Simulation summary

| crystal | symmetry | theory | remark | energy of formation [eV/atom] | experiment |
|---|---|---|---|---|---|
| cubic perovskite barium ruthenate | - | DFT (r2SCAN) | - | -2.02 | - |
| MnNbZn$_6$ | P4/mmm, no. 123 | DFT (LDA) | doubtful: it includes the strain energy of another functional's geometry | -0.05 | - |
| NiMoO$_4$·H$_2$O | C2/c, no. 15 | r2SCAN+U | - | -1.52 | - |
| BaCdGa2Al | I-4m2 | DFT (r2SCAN) | - | -0.42 | - |
| K$_3$BaNb$_4$O$_{12}$ | Im$\bar{3}$m, no. 229 | DFT (r2SCAN) | - | -2.88 | - |
| Ta$_4$Nb$_3$W | P4/mmm, no. 123 | DFT-PBEsol | - | -0.02 | - |
| Cd3GeN | Pm-3m | hybrid DFT (HSE06) | doubtful: it includes the strain energy of another functional's geometry | 0.60 | - |
| Cl₆Tl₂U | C2/m, No. 12 | r2SCAN+U | - | -1.72 | - |
| MgBeSn$_2$P$_2$As$_2$ | P1, no. 1 | DFT (r2SCAN) | - | -0.32 | - |
| Rh$_5$Ir | P4/mmm, no. 123 | DFT (r2SCAN) | - | -0.01 | - |
| zinc metasilicate | Amm2, no. 38 | RPA@r2SCAN | - | -2.44 | ZnSiO3 (phase not stated): formation enthalpy = -1262 kJ/mol |
| Ba$_2$P | I4$_1$/amd, no. 141 | DFT-PBEsol | - | -0.80 | - |
| Ba$_2$Pd$_4$AgSb$_3$ | P$\bar{4}$m2, no. 115 | DFT (r2SCAN) | - | -0.79 | - |
| Gd7ScMo12O48 | Cm | DFT (r2SCAN) | - | -2.68 | - |
| Sc4BiAsSe2 | P2/m | DFT (r2SCAN) | - | -1.50 | - |
| TiTaRuCo$_3$ | R3m, no. 160 | MACE-MPA-0 (machine-learned potential) | - | -0.25 | - |
| K2CoO2 | P21/c | DFT (r2SCAN) | - | -1.37 | - |
| LiRh(IO$_3$)$_4$ | P$\bar{1}$, no. 2 | r2SCAN+rVV10 | - | -0.62 | - |
| SrIn$_2$Se$_2$S$_2$ | Cccm, no. 66 | r2SCAN+rVV10 | - | -1.24 | - |
| C$_{14}$H$_{24}$N$_2$O$_{16}$S$_2$ | P$\bar{1}$, no. 2 | r2SCAN+rVV10 | - | -0.69 | - |
| Bi$_3$V$_{16}$O$_{32}$ | P1, no. 1 | r2SCAN+U | - | -2.35 | - |
| Cs$_2$AgCuBr$_6$ | I4/mmm, no. 139 | DFT (LDA) | doubtful: it includes the strain energy of another functional's geometry | -1.20 | - |
| HgSnSeTe | Amm2, no. 38 | RPA@r2SCAN | - | -0.12 | - |
| Zr6AlGe | P4/mbm | DFT (r2SCAN) | - | -0.36 | - |